When monoclinic Cu2(AsO4)Cl (P21/m) (at a temperature of 300 K) is calculated with r2SCAN, the median speed of heat-carrying phonons along the lowest-κ direction is 1.5 km/s and the median phonon lifetime (heat-carrying modes, minimum-κ direction) is 7.0 ps.
When monoclinic ZnAl (Cm) is calculated with r2SCAN, the ΔEf is 0.04 eV atom⁻¹.